Crystal, Symmetry, Case, Theory, Remark, Result
KNa2AuO2, Pnnm, at 300 K, r²SCAN, -, 50% thermal conductivity accumulation frequency at 100 nm grain size 51 1/cm; 90% thermal conductivity accumulation frequency at 100 nm grain size 203 1/cm
monoclinic VMg3O4, "P2/c, No. 13", -, r2SCAN+U, -, "root mean square displacement (RMSD) of Mg along the crystallographic a axis at 298 K 0.063 Å; rms vibrational amplitude of Mg in the b direction at 298 K 0.064 Å; root mean square atomic displacement (Mg, ∥ c, 298 K) 0.063 Å; root mean square displacement (RMSD) of V along the crystallographic a axis at 298 K 0.053 Å; rms vibrational amplitude of V in the b direction at 298 K 0.054 Å; root mean square atomic displacement (V, ∥ c, 298 K) 0.057 Å"
orthorhombic PtCoMnHf, "Pmmm, No. 47", "+1% (001) biaxial strain, out-of-plane dimension fixed", r2SCAN-L, -, net spin moment 0.97 μB per atom
K2AuBi, Cmcm, -, r2SCAN+rVV10, -, ω_max 160 1/cm; frequency of the uppermost LO branch as q → 0 160 1/cm; ⟨ω_ph⟩ 83 1/cm; Debye temp. (from avg. phonon frequency) 158 K; maximum phonon gap width Δω_max 0 1/cm; phonon zero-point energy E_ZP 15.4 meV/atom
tetragonal TaHf3N4, "P4/mmm, No. 123", -, mBEEF, -, DOS within ~0.2 eV of E_F 0.281 states/eV per atom
tetragonal MnSrGe, "P4/nmm, No. 129", -, r2SCAN+rVV10, without LO-TO splitting, highest-frequency Γ mode without LO–TO splitting 217 1/cm
tetragonal NbMnO4, "I-4m2, No. 119", -, r2SCAN+U, -, onset of interband transitions 0.76 eV; solar absorptivity of the opaque material 78 %; luminous transmittance of a 10 nm thick film 84 %; hyperbolic window width 0.00 eV; mean imaginary dielectric constant ε₂ due to interband transitions at wavelengths of 800 to 2500 nm 2.5
P21/c SrBiO3(010) on Fm-3m GeTe(110), -, -, r2SCAN+rVV10 with HSE06 band edges, -, valence band discontinuity ΔE_v (positive if higher in SrBiO3) -0.88 eV; conduction band discontinuity ΔE_c (positive if higher in SrBiO3) -0.07 eV
BaNb on an amorphous Al2O3 substrate, -, -, r²SCAN, a learned potential made the glass, workfunction of the detached gate metal 2.282 eV; unrelaxed W_sep 2.197 J m⁻²
C40 TaSi2, "P6222, No. 180", T = 300 K, r²SCAN, -, cubic force at classical thermal amplitudes (% of harmonic) 13; percent of heat-carrying phonon scattering due to four-phonon processes 2; percentage contribution of tunneling to thermal conductivity 1
Sc3Ru2Pd, P4/mmm, -, r²SCAN, -, ε_1 at 633 nm -1.4; Im(ε) at 633 nm 13
monoclinic Sb2O5C, "Cm, No. 8", -, r²SCAN, -, "E_g (r2SCAN, no SOC) 2.85 eV"